DFT results

| formula | symmetry | method | result |
|---|---|---|---|
| SrCaB5O9Cl·H2O | No. 1 | DFT-r2SCAN | magnitude of C_Q(Ca) 1.56 MHz; Ca NQR frequency ν_NQR (highest line) 0.324 MHz; electric field gradient (EFG) V_zz at chlorine nuclei 2.55 ×10²¹ V/m²; asymmetry parameter η of the Cl EFG tensor 0.96; magnitude of C_Q(Cl) 5.05 MHz; Cl NQR frequency ν_NQR (highest line) 2.88 MHz |
| BaCaAu4In2 | R-3m | DFT-r2SCAN | magnitude of C_Q(Ca) 0.641 MHz; Ca NQR frequency ν_NQR (highest line) 0.137 MHz; electric field gradient (EFG) V_zz at indium nuclei 14.0 ×10²¹ V/m²; asymmetry parameter η of the In EFG tensor 0.00; magnitude of C_Q(In) 262 MHz; In NQR frequency ν_NQR (highest line) 43.6 MHz |
| In3S8Sc3Ti | No. 166 | DFT-r2SCAN | magnitude of C_Q(In) 71.2 MHz; In NQR frequency ν_NQR (highest line) 11.8 MHz; electric field gradient (EFG) V_zz at titanium nuclei -0.80 ×10²¹ V/m²; asymmetry parameter η of the Ti EFG tensor 0.00; magnitude of C_Q(Ti) 4.77 MHz; Ti NQR frequency ν_NQR (highest line) 1.02 MHz |
| SrIrIn | C2/m | DFT-r2SCAN | magnitude of C_Q(In) 159 MHz; In NQR frequency ν_NQR (highest line) 26.3 MHz |